Cs2WF6 (P-3m1); r²SCAN+U; cell volume: 172.2 Å³; number of formula units Z: 1; volume per atom: 19.13 Å³
La7Mo7O30 (R3); r²SCAN+U; cell volume (hexagonal axes, Z = 3): 1744 Å³
Rh3PtAl4 (P4/mmm); LAK; cell volume (8 atoms): 110.8 Å³
LaYAg₂Te₄ (P2₁, no. 4); DFT-PBEsol; cell volume (Z = 2): 475.1 Å³; volume per atom: 29.69 Å³
LaRu₃B₂ (P6/mmm, no. 191); DFT-PBEsol; cell volume (Z = 1): 79.74 Å³
HfWO₄ (P2₁/c, no. 14); SCAN; cell volume: 275.8 Å³; number of atoms in the cell: 24
LuFe₂O₄ (R3̄m, no. 166); PBE+U; cell volume (hexagonal axes, 21 atoms): 267.5 Å³
α-cristobalite SiO₂ (P4₁2₁2, no. 92); DFT-PBEsol; cell volume (12 atoms): 152.9 Å³
Rb3Ca2UO6 (C2/m); r²SCAN+U; cell volume: 413.8 Å³; number of formula units Z: 2
Cu₈Bi (Pmma, no. 51); DFT-r2SCAN; cell volume: 243.4 Å³; number of atoms in the cell: 18
α-Ti; SevenNet-l3i5 (machine-learned potential); cell volume (2 atoms): 34.73 Å³
Zn4BiSe2Cl (I4/mmm); MACE-MPA-0 (machine-learned potential); cell volume (Z = 2): 338.2 Å³
C7H7NO2S4 (P21/c); r²SCAN+D4; cell volume (Z = 4): 1008 Å³; volume per atom: 12.01 Å³
CsZrNi₂P₂ (P3̄m1, no. 164); DFT-r2SCAN; cell volume (Z = 1): 117.7 Å³
LiBa₄Bi₃O₁₂ (Im3̄m, no. 229); DFT-PBEsol; cell volume: 608.0 Å³; number of atoms in the cell: 40
SrMgNi2In4 (Amm2); DFT-r2SCAN; cell volume: 337.1 Å³; number of atoms in the cell: 16
L10 PtHg; vdW-DF2; cell volume (2 atoms): 41.12 Å³; volume per atom: 20.56 Å³
Si₂GeC (P4̄m2, no. 115); DFT (LDA); cell volume: 58.03 Å³; number of atoms in the cell: 4
InAlO3 (Cm); DFT-PBEsol; cell volume: 221.6 Å³; number of atoms in the cell: 20
NaAgPb₂Cl₆ (R3, no. 146); r²SCAN+rVV10; cell volume (hexagonal axes): 822.3 Å³; number of atoms in the cell: 30; volume per atom: 27.41 Å³
CdTeMoO₆ (P4̄2₁m, no. 113); rev-vdW-DF2; cell volume: 254.5 Å³; number of atoms in the cell: 18
ScNiZnAl (F4̄3m, no. 216); DFT-r2SCAN; cell volume: 234.0 Å³; number of atoms in the cell: 16; volume per atom: 14.63 Å³
Ra₂InZrO₆ (Fm3̄m, no. 225); DFT-r2SCAN; cell volume: 623.2 Å³; number of atoms in the cell: 40
LiI (Fm3̄m, no. 225); DFT-PBEsol; cell volume: 205.4 Å³; number of formula units Z: 4; volume per atom: 25.68 Å³
Y₅NiPb₃ (P6₃/mcm, no. 193); DFT-r2SCAN; cell volume (Z = 2): 486.4 Å³; volume per atom: 27.02 Å³
MgBePN3 (Cc); DFT-r2SCAN; cell volume: 221.3 Å³; number of atoms in the cell: 24
TaNb3Co2Si4 (C2); DFT-PBEsol; cell volume (20 atoms): 276.6 Å³
Gd₂CuO₄ (I4/mmm, no. 139); PET-OMat-S (machine-learned potential); cell volume: 182.4 Å³; number of formula units Z: 2
Cd2HgS3 (P63mc); r²SCAN+rVV10; cell volume: 302.8 Å³; number of formula units Z: 2
Ag2CuAl (P4mm); PET-MAD-S 1.6 (machine-learned potential) (remark: doubtful: it relaxed to a cell whose proportions differ from the given one's by over 8%); cell volume: 60.52 Å³; number of atoms in the cell: 4; volume per atom: 15.13 Å³
TaAu₆Al (P4/mmm, no. 123); DFT-HSE06; cell volume (8 atoms): 139.0 Å³; volume per atom: 17.37 Å³
AgIn (Pm-3m); PET-MAD-S 1.6 (machine-learned potential); cell volume (Z = 1): 41.20 Å³; volume per atom: 20.60 Å³